Within r2SCAN, a-Hf0.7Y0.3O1.35N0.34 deposited on GaN (remark: a learned potential made the glass) is found to have a density of the insulating layer of 7.996 g/cm3 and an insulator's high-frequency relative permittivity ε∞ of 4.501.
Within r2SCAN, a-Y0.6Dy0.4O1.29N0.14 deposited on GaN (remark: a learned potential made the glass) is found to have a density of the insulating layer of 6.082 g/cm3 and an insulator's high-frequency relative permittivity ε∞ of 4.001.
a-Sn0.8Hf0.2O1.22N0.52 deposited on GaN was studied in r2SCAN (remark: a learned potential made the glass), where its density of the insulating layer equals 6.53 g/cm3.
Within r2SCAN, a-P0.9Be0.1O2.35 deposited on 3C-SiC (remark: a learned potential made the glass; this method failed its lab check) is found to have a density of the insulating layer of 1.866 g/cm3 and an insulator's high-frequency relative permittivity ε∞ of 1.960.
Within r2SCAN, a-Hf0.9La0.1O1.95 deposited on GaN (remark: a learned potential made the glass) is found to have a density of the insulating layer of 8.592 g/cm3 and an insulator's high-frequency relative permittivity ε∞ of 4.111.
a-Dy0.7Hf0.3O1.2N0.3 deposited on GaN was studied in r2SCAN (remark: a learned potential made the glass), where its density of the insulating layer equals 8.447 g/cm3 and its insulator's high-frequency relative permittivity ε∞ equals 4.355.
a-Ti0.5Y0.5O1.27N0.32 deposited on single-layer MoS2 was studied in r2SCAN (remark: a learned potential made the glass; this method failed its lab check), where its density of the insulating layer equals 4.466 g/cm3 and its insulator's high-frequency relative permittivity ε∞ equals 4.835.